Computed values

formula; symmetry; functional; mean electron effective mass [m_e]
orthorhombic La3O2F5; Pnma; r²SCAN; 40.00
triclinic C18H16Cl2N4O2S2; P-1; r2SCAN+rVV10; 2.70